Calculated properties

compound  symmetry  functional  result
Ga4As3Bi  P-43m, cubic  HSE06  unit cell volume 198.7 Å³; number of atoms in the cell 8
Cr2RhN  R3m, rhombohedral  GGA-PBEsol  unit cell volume (hexagonal axes, Z = 3) 122.4 Å³
TiNiSi4  R-3m  GGA-PBEsol  unit cell volume (hexagonal axes) 260.0 Å³; number of atoms in the cell 18; volume per atom 14.44 Å³
SrPt5Au7  Imm2, orthorhombic  r²SCAN  unit cell volume (26 atoms) 476.8 Å³
Al5N3As2  I4/mmm  GGA-PBEsol  unit cell volume (Z = 2) 260.0 Å³
Lu5Ir6Ge6  Im-3m, cubic  r²SCAN  unit cell volume (34 atoms) 608.6 Å³; volume per atom 17.90 Å³
Ca2InTaO6  C2/m, monoclinic  r²SCAN  unit cell volume 253.2 Å³; number of atoms in the cell 20
ordered In0.5Ga0.5Sb  P3m1, trigonal  GGA-PBE  unit cell volume (8 atoms) 266.2 Å³